| Crystal | Space group | Theory | Result |
|---|---|---|---|
| LaAl₂C₂ | P3̄m1 | r²SCAN | mean Bader charge (La) 1.29 e; mean Bader charge (Al) 2.27 e; mean Bader charge (C) -2.92 e |
| Ti4WC5 | R-3m | r²SCAN | mean Bader charge (Ti) 1.80 e; mean Bader charge (W) 1.75 e; mean Bader charge (C) -1.79 e |
| Sc₄SnCBi | Cmcm | r²SCAN | mean Bader charge (Sc) 1.53 e; mean Bader charge (Sn) -2.03 e; mean Bader charge (C) -2.32 e; mean Bader charge (Bi) -1.77 e |
| HfWGa | Pmmn | r²SCAN | mean Bader charge (Hf) 1.34 e; mean Bader charge (W) -0.17 e; mean Bader charge (Ga) -1.16 e |
| Ba₂CaCl₆ | Immm | r2SCAN+rVV10 | mean Bader charge (Ba) 1.62 e; mean Bader charge (Ca) 1.66 e; mean Bader charge (Cl) -0.82 e |
| YAu₃Al₂ | Cmmm | r²SCAN | mean Bader charge (Y) 1.82 e; mean Bader charge (Au) -1.56 e; mean Bader charge (Al) 1.43 e |
| W₃Cr₃B₄ | Amm2 | r²SCAN | mean Bader charge (W) 0.74 e; mean Bader charge (Cr) 0.68 e; mean Bader charge (B) -1.07 e |
| Ca₅SnBr₁₂ | C2/m | r2SCAN+rVV10 | mean Bader charge (Ca) 1.56 e; mean Bader charge (Sn) 1.19 e; mean Bader charge (Br) -0.75 e |